DFT results

- tetragonal MnCoAl$_5$ (P4/mmm): r2SCAN mass per unit volume 4.01 g/cm3, energy relative to competing phases 47 meV atom⁻¹, E$_{coh}$ 3.98 eV atom⁻¹, DOS at the Fermi level 0.28 per eV per atom